Computed values

According to r2SCAN meta-GGA, Co₃MnSe₄ (P-43m, #215) (temp. 300 K) has a 50% thermal conductivity accumulation frequency at 100 nm grain size of 53 cm⁻¹ and a 90% thermal conductivity accumulation frequency at 100 nm grain size of 146 cm⁻¹.

According to r2SCAN meta-GGA, BaSrSi (Pnma, #62) (temp. 300 K) has a 50% thermal conductivity accumulation frequency at 100 nm grain size of 41 cm⁻¹ and a 90% thermal conductivity accumulation frequency at 100 nm grain size of 121 cm⁻¹.